formula, space group, theory, result
cubic Ca3ScAlSb4, No. 218, r2SCAN, conventional cell volume 2112 Å³; number of atoms in the cell 72
tetragonal AgAuCaGeTe4, No. 82, GAM, unit cell volume 592.9 Å³; number of atoms in the cell 16